Simulation summary

Calculations on ordered Sn₁.₅Ge₀.₅C in Cm with GGA-PBEsol yield a unit cell volume (24 atoms) of 466.4 Å³ and a volume per atom of 19.43 Å³.

Calculations on PdRh₂Al₃ in P3̄m1 with PET-OMAD-S (machine-learned potential) yield a unit cell volume of 80.47 Å³ and a number of atoms in the cell of 6.

Calculations on Pb4H6Cl10Si4 in P-1 with r²SCAN+D3(BJ) yield a unit cell volume (Z = 1) of 615.7 Å³.

With BLYP, we obtain for Sr₂CoO₂Cl₂ in I4/mmm a volume of the conventional unit cell of 271.7 Å³ and a number of atoms in the cell of 14.